Computed values

FeNbO3F (P2_1/m) was studied in r2SCAN+U, where its phonon cut-off frequency ν_max equals 1005 cm⁻¹, its frequency of the uppermost LO branch as q → 0 equals 1000 cm⁻¹, its average phonon wavenumber equals 338 cm⁻¹, its Debye temperature from the first moment of the phonon density of states equals 649 K, its width of the largest phonon bandgap equals 84 cm⁻¹ and its E_ZPE equals 62.9 meV/atom. Sr4RhGa3 (Pmm2) was studied in r2SCAN meta-GGA, where its elastic stiffness constant C11 equals 82.5 GPa, its elastic stiffness constant C12 equals 18.8 GPa, its elastic stiffness constant C13 equals 20.1 GPa, its elastic stiffness constant C22 equals 54.8 GPa, its elastic stiffness constant C23 equals 28.0 GPa and its elastic stiffness constant C33 equals 43.8 GPa.